| formula | symmetry | theory | result |
|---|---|---|---|
| Ta4ZnPbC2 | P-6m2 | PBEsol | conventional cell volume 120.1 Å³; number of formula units Z 1 |
| Mg4Au3Pb | R-3m | BLYP | conventional cell volume (hexagonal axes) 506.7 Å³; number of formula units Z 3 |
| LiCuGa2S4 | I-4 | HSE06 | conventional cell volume 310.4 Å³; number of formula units Z 2; volume per atom 19.40 Å³ |
| Fe5O4(BO3)2 | P1 | r²SCAN+U | conventional cell volume (Z = 1) 210.3 Å³; volume per atom 12.37 Å³ |